Simulation summary

Compound & Space group & System & Method & Result \\
\hline
ThCl$_2$ & P$\bar{3}$m1 & element: Cl & DFT (r2SCAN) & field gradient Vzz at Cl 1.43 10²¹ V/m²; asymmetry η of the gradient at Cl 0.00; quadrupole coupling of ³⁵Cl 2.82 MHz; quadrupole resonance frequency of ³⁵Cl 1.41 MHz \\
CeCl2F6 & P-1, triclinic & - & r²SCAN+rVV10 & field gradient Vzz at Cl 76.45 10²¹ V/m²; asymmetry η of the gradient at Cl 0.01; quadrupole resonance frequency of ³⁵Cl 75.51 MHz; quadrupole coupling of ³⁵Cl 151.02 MHz \\